Computed values

Crystal  Symmetry  Theory  Result
WLi₃F₇  R3m, rhombohedral  r²SCAN+U  W 5d orbital occupancy per atom 3.3; occupied W 5d band centre relative to the VBM -3.84 eV; F 2p orbital occupancy per atom 5.7; occupied F 2p band centre relative to the VBM -4.74 eV
Ga₄La₃Ca  P4/mmm, tetragonal  r2SCAN meta-GGA  Ga 4p orbital occupancy per atom 2.1; occupied Ga 4p band center relative to the Fermi level -1.42 eV
NpHIBr  R3m, rhombohedral  r²SCAN+rVV10  Np 6d orbital occupancy per atom 2.0; Np 5f orbital occupancy per atom 4.2; occupied Np 5f band centre relative to the VBM -0.15 eV; H 1s orbital occupancy per atom 1.1; occupied H 1s band centre relative to the VBM -3.35 eV; I 5p orbital occupancy per atom 5.1
Al₄Ni₂Ca  Pnma, orthorhombic  r2SCAN meta-GGA  Ni 3d orbital occupancy per atom 9.0; occupied Ni 3d band center relative to the Fermi level -2.04 eV; Al 3p orbital occupancy per atom 2.3; occupied Al 3p band center relative to the Fermi level -3.14 eV